First-principles data

trigonal In3P2As [P3m1, no. 156]
functional: PET-OMAD-S (machine-learned potential)
entropy (298.15 K): 207.48 J/(mol K)

hexagonal Sc3Zr3OsSn2 [P-62m, no. 189]
functional: a learned potential, quasi-harmonic to first order, at constant pressure, on a structure that the potential relaxed and DFT didn't
MLIP-predicted specific heat at constant pressure at room temperature: 218.7 J/(mol K)

Ba3Rh5In [P-3m1]
functional: PET-OMAD, quasi-harmonic to first order, at constant pressure (on a structure that the potential relaxed and DFT didn't)
MLIP-predicted specific heat at constant pressure at room temperature: 229.5 J/(mol K)

tetragonal In3P2Sb [I-4m2, no. 119]
functional: PET-OMAD-S (machine-learned potential)
lowest zone-center optical phonon frequency (negative if imaginary): 43.88 cm⁻¹
average linear CTE at room temperature: 4.421 ×10⁻⁶ K⁻¹
mode-averaged Grüneisen parameter at room temperature: 0.527
isobaric heat capacity C_p at room temperature: 139.80 J/(mol K)
entropy (298.15 K): 220.68 J/(mol K)

tetragonal lithium beryllium silicate (Li2BeSiO4) [I-4, no. 82]
functional: r2SCAN, harmonic, at constant volume
harmonic heat capacity at 298 K by r2SCAN: 121.6 J/(mol K)

hexagonal SrCu2 [P6/mmm, no. 191]
functional: a learned potential, harmonic, on a structure that the potential relaxed and DFT didn't
MLIP ratio of the top to the bottom of the first phonon gap (1 if gapless): 1
zero-point energy from a machine-learned potential: 21.5 meV/atom
harmonic lattice entropy at 298 K from ML force field phonons: 124.5 J/(mol K)

orthorhombic MgPdGa [Pnma, no. 62]
functional: PBEsol, quasi-harmonic to first order, at constant pressure, with the electrons' part, if any
heat capacity at constant pressure at 300 K by PBEsol: 73.2 J/(mol K)

monoclinic neodymium disilicate (Nd2Si2O7) [C2/m, no. 12]
functional: PET-OMat, quasi-harmonic to first order, at constant pressure (on a structure that the potential relaxed and DFT didn't)
MLIP-predicted specific heat at constant pressure at room temperature: 197 J/(mol K)

orthorhombic Li11Sr2N5 [Cmmm, no. 65]
functional: PBEsol, quasi-harmonic to first order, at constant pressure, with the electrons' part, if any
heat capacity at constant pressure at 300 K by PBEsol: 347 J/(mol K)

cubic MgPd6PbB [F-43m, no. 216]
functional: a learned potential, quasi-harmonic to first order, at constant pressure, on a structure that the potential relaxed and DFT didn't
MLIP-predicted specific heat at constant pressure at room temperature: 210.6 J/(mol K)

tetragonal YCo2Si2 [I4/mmm, no. 139]
functional: PBEsol
lowest zone-center optical phonon frequency (negative if imaginary): 176.9 cm⁻¹
average linear CTE at room temperature: 8.189 ×10⁻⁶ K⁻¹
mode-averaged Grüneisen parameter at room temperature: 1.520
isobaric heat capacity C_p at room temperature: 111.00 J/(mol K)
entropy (298.15 K): 118.25 J/(mol K)

wurtzite ZnS [P63mc], at 2.5 GPa
functional: PBEsol
entropy (298.15 K): 57.98 J/(mol K)
measured: ZnS (cubic, F-43m) at ambient pressure: standard entropy = 57.7 J/(mol K) (298 K)

trigonal CsNaAc2O4 [P3m1, no. 156]
functional: PBEsol, harmonic
ω_upper/ω_lower for the first phonon band gap (PBEsol, 1 if none): 1.1
harmonic ZPVE at the GGA-PBEsol level: 35.3 meV/atom
phonon entropy at 298 K calculated with the PBEsol functional: 276.0 J/(mol K)

trigonal Th2PtGe2 [P-3m1, no. 164]
functional: PET-MAD, quasi-harmonic to first order, at constant pressure (on a structure that the potential relaxed and DFT didn't)
MLIP-predicted specific heat at constant pressure at room temperature: 122.5 J/(mol K)

tetragonal K2Hg6S7 [P-421m, no. 113], element: K
functional: a learned potential, harmonic, on a structure that the potential relaxed and DFT didn't
MLIP ratio of the top to the bottom of the first phonon gap (1 if gapless): 1.11
zero-point energy from a machine-learned potential: 27.4 meV/atom
harmonic lattice entropy at 298 K from ML force field phonons: 633 J/(mol K)
average vibrational frequency of K from a machine-learning potential: 98 cm⁻¹
single-axis rms vibrational amplitude of potassium at 298 K with a machine learning interatomic potential: 0.179 Å

orthorhombic TlCu3Te3 [Immm, no. 71]
functional: PBEsol, quasi-harmonic to first order, at constant pressure, with the electrons' part, if any
heat capacity at constant pressure at 300 K by PBEsol: 176.4 J/(mol K)

Mg3Pd2AuH3 [Pmmm]
functional: r2SCAN, quasi-harmonic to first order, at constant pressure
constant-pressure heat capacity C_p at room temperature computed with the r2SCAN functional: 186.3 J/(mol K)

zinc-blende aluminum arsenide (AlAs)
functional: PET-OMAD-S (machine-learned potential)
average linear CTE at room temperature: 3.967 ×10⁻⁶ K⁻¹
mode-averaged Grüneisen parameter at room temperature: 0.500
isobaric heat capacity C_p at room temperature: 44.38 J/(mol K)
entropy (298.15 K): 56.24 J/(mol K)
measured: linear thermal expansion coefficient = 5.2 10⁻⁶/K (sphalerite, 300 to 1100 K, mean, from lattice parameter data), Grüneisen parameter = 0.66 (high-temperature value, thermal expansion), heat capacity = 45.8 J/(mol K) (cubic, 300 K), standard entropy = 60.2 J/(mol K) (cubic, 298 K)

BiMg2AlO6 [R3]
functional: PBEsol, quasi-harmonic to first order, at constant pressure, with the electrons' part, if any
heat capacity at constant pressure at 300 K by PBEsol: 191 J/(mol K)

orthorhombic Rh2Sb [Pnma, no. 62], element: Sb
functional: r2SCAN, harmonic
band-edge frequency ratio f_upper/f_lower of the first phononic bandgap calculated with r2SCAN (1 if no gap exists): 1
E_ZPE (r2SCAN): 27.1 meV/atom
vib. entropy (298 K, r2SCAN): 108.9 J/(mol K)
r2SCAN Sb-projected mean phonon frequency ⟨ω⟩: 155 cm⁻¹
average force constant of the Sb atoms from the r2SCAN meta-GGA: 198 N/m
one-dimensional root-mean-square displacement of antimony at 0 K from r2SCAN: 0.0336 Å

Ba2DyTaO6 [I4/m]
functional: PBEsol, quasi-harmonic to first order, at constant pressure
heat capacity at constant pressure at 300 K by PBEsol: 213 J/(mol K)

sulvanite-type copper tantalum sulfide (Cu3TaS4) [P-43m, no. 215]
functional: r2SCAN, quasi-harmonic to first order, at constant pressure, with the electrons' part, if any
constant-pressure heat capacity C_p at room temperature computed with the r2SCAN functional: 183.2 J/(mol K)

orthorhombic HfTi2N [Cmmm, no. 65]
functional: PET-OMat, quasi-harmonic to first order, at constant pressure (on a structure that the potential relaxed and DFT didn't)
MLIP-predicted specific heat at constant pressure at room temperature: 84.4 J/(mol K)

L12 LaTl3
functional: PET-OMAD-S (machine-learned potential)
lowest zone-center optical phonon frequency (negative if imaginary): 55.32 cm⁻¹
average linear CTE at room temperature: 24.69 ×10⁻⁶ K⁻¹
mode-averaged Grüneisen parameter at room temperature: 2.382
isobaric heat capacity C_p at room temperature: 104.08 J/(mol K)
entropy (298.15 K): 224.04 J/(mol K)